NaPuVF6 (P-31c) by r2SCAN+U -> unit-cell volume 265.9 Å³, number of atoms in the cell 18
Mo₃GaC₂ (P6₃/mmc) by PET-OMat-S (machine-learned potential) -> unit-cell volume (12 atoms) 149.4 Å³, volume per atom 12.45 Å³
SiO2N (R3) by r²SCAN -> unit-cell volume (hexagonal axes, Z = 18) 1056 Å³
SbXeF₉ (P1) by r²SCAN -> unit-cell volume 177.8 Å³, number of formula units Z 1
ZrO₂ (zirconia) (P4₂/nmc) by r2SCAN+SOC -> unit-cell volume (6 atoms) 67.80 Å³
SnS2 (R-3m) by r2SCAN+rVV10 -> unit-cell volume (hexagonal axes, Z = 9) 623.4 Å³, volume per atom 23.09 Å³
Ni₄Be₄P (P6₃/mmc) by r²SCAN -> unit-cell volume 170.5 Å³, number of atoms in the cell 18, volume per atom 9.470 Å³
Ni₁₂AlSb₃ (P4/mmm) by r2SCAN+rVV10 -> unit-cell volume 192.5 Å³, number of atoms in the cell 16
La₂SnO (P4/nmm) by SevenNet-0 (machine-learned potential) -> unit-cell volume (8 atoms) 212.7 Å³, volume per atom 26.59 Å³
NaYLuF₇ (Amm2) by PET-MAD-S 1.6+D3(BJ) (machine-learned potential) -> unit-cell volume 321.0 Å³, number of formula units Z 2
GeS2 (P21/c) by LDA -> unit-cell volume 267.1 Å³, number of formula units Z 4
Ti₁₀Al₃Sb₃ (P6̄2m) by r²SCAN -> unit-cell volume 284.2 Å³, number of formula units Z 1
TiZr₂S₃Se₃ (P3m1) by HSE06+D3(BJ) -> unit-cell volume (Z = 1) 192.9 Å³
Pd₃Ni₃GeSi₂ (P6̄) by PBEsol -> unit-cell volume (9 atoms) 113.8 Å³, volume per atom 12.65 Å³
Ca₄MgSi₂N₆ (Fddd) by r²SCAN -> unit-cell volume 1402 Å³, number of atoms in the cell 104, volume per atom 13.48 Å³
SrMgO₂ (I4₁/amd) by SOGGA11 -> unit-cell volume (Z = 4) 226.0 Å³